Simulation summary

Compound, Symmetry, Method, Mean Bader basin volume (Ba) [Å³], Mean Bader basin volume (Lu) [Å³], Mean Bader basin volume (O) [Å³]
Ba₃Lu₂O₇, I4/mmm, DFT-r2SCAN, 24.3, 10.8, 15.1